Simulation summary

r2SCAN with HSE06 band edges run on PtZnLa2O6 (space group P2_1/c, #14), point defect Eu_La finished: zero phonon line (hole capture at charge -1) = 2.24 eV, relaxation energy (hole capture at charge -1) = 0.37 eV, emission peak if radiative (hole capture at charge -1) = 1.87 eV
r²SCAN run on Pt3RhNb4 (space group C2/m, #12), (001) face, Pt-terminated, with Nb, Pt, Nb and Rh beneath finished: work function = 4.64 eV
HSE06 + spin-orbit coupling run on Sb2OTe2 (space group C2/m), electrons finished: highest power factor over relaxation time (300 K) = 16 ×10¹⁰ W/(m K² s), highest power factor over relaxation time (600 K) = 30 ×10¹⁰ W/(m K² s), highest power factor over relaxation time (900 K) = 40 ×10¹⁰ W/(m K² s)
r2SCAN-L run on Magnéli phase V9O17, under biaxial strain of +0.75% in the (001) plane finished: spin polarisation near the Fermi level = 98.01 %
r2SCAN+rVV10 run on Hf0.58Sc0.3Al0.12O0.84N0.63 glass (remark: a learned potential made the glass) finished: density = 7.562 g/cm³, Young's modulus = 160 GPa, mean coordination of the cations = 5.54, mean bond length = 2.107 Å, formation energy = -2.78 eV/atom
r2SCAN+rVV10 with HSE06 band edges run on monolayer InSe on Y(0001) (remark: the sheet didn't stay whole; this method failed a lab check: a barrier's change between two contacts, against spectra) finished: electron barrier = 0.88 eV, hole barrier = 1.532 eV
rev-vdW-DF2 run on Ga2Co3IrMn2 (space group P-4m2, #115) finished: density of states within about 0.2 eV of the Fermi level = 0.576 states/eV per atom, spin polarisation near the Fermi level = 76.34 %, largest spin moment on one atom = 2.804 μB
r²SCAN run on Nb5TaC6 (space group C2/m, #12) finished: interband ε2 (3 eV) = 8.3, interband ε2 (5 eV) = 13
GGA-PBEsol run on MoTaSi2 (space group Pmm2, #25) finished: Poisson's ratio (Hill average) = 0.386, longitudinal speed of sound in a polycrystal = 5.398 km/s, transverse speed of sound in a polycrystal = 2.329 km/s, elastic Debye temperature = 317.6 K
r²SCAN run on MnRu2Zn (space group P4/mmm) finished: nearest neighbours (Mn–Ru) = 2.56 Å, nearest neighbours (Ru–Zn) = 2.61 Å
r2SCAN+D3(BJ) run on Hf2VS2Se4 (space group Cm), -1% biaxial strain in the (001) plane finished: net moment = 0.13 μB per atom
r²SCAN run on In3Co (space group P4_2/mnm, #136), evaluated at temperature T = 600 K finished: median free path (heat carriers) = 7.2 nm, median speed (heat carriers) = 1.7 km/s, median lifetime (heat carriers) = 4.1 ps
r2SCAN+rVV10 with HSE06 band edges run on bilayer with HfSeS on top of PdS2 finished: electron barrier from the lower sheet into the upper = -0.711 eV
r2SCAN with HSE06 band edges run on Tm6UO12 (space group R-3), Zr on Tm's site, in the growth that favours it most (remark: further charges may be stable; Its formation energy is below zero at every Fermi level, so either the crystal takes up this defect in bulk, or a competing phase that would limit it isn't listed) finished: formation energy with Fermi level in mid gap = -1.09 eV
r2SCAN+rVV10 run on C20H20N4 (space group P-1, #2) finished: energy above hull = 204 meV/atom, cohesive energy = 4.99 eV/atom, density = 1.32 g/cm³
r2SCAN+rVV10 run on Tl2Rb2Te2S (space group C2/m, #12) finished: states at the Fermi level per eV per atom of its element (Tl 6s) = 0.051, states at the Fermi level per eV per atom of its element (Tl 6p) = 0.014, states at the Fermi level per eV per atom of its element (Te 5s) = 0.002, states at the Fermi level per eV per atom of its element (Te 5p) = 0.13, states at the Fermi level per eV per atom of its element (S 3p) = 0.015